r²SCAN run on Sc2Ru5AlSi2 (P4/mbm, tetragonal) finished: quadrupole coupling size (Al) = 3.21 MHz, highest NQR line (Al) = 0.964 MHz, field gradient Vzz (Si) = 0.56 ×10²¹ V/m², field gradient's asymmetry (Si) = 0.93